First-principles data

crystal & symmetry & theory & Δn & n \\
\hline
Ba$_{2}$KSiO$_{4}$F & No. 140 & r2SCAN, of the electrons alone, at long wavelengths & 0.026 & 1.722 \\
BaHf(BO3)2 & R-3 & r2SCAN0, of the electrons alone, at long wavelengths & 0.110 & 1.723 \\
ordered CuGa$_{0.5}$Al$_{0.5}$SeS & No. 5 & B3LYP, of the electrons alone, at long wavelengths & 0.017 & 2.520 \\
KHI2 & I4/mcm & r2SCANh, of the electrons alone, at long wavelengths & 0.262 & 1.811 \\
In$_{2}$TeO$_{6}$ & No. 150 & r2SCANh, of the electrons alone, at long wavelengths & 0.050 & 1.948 \\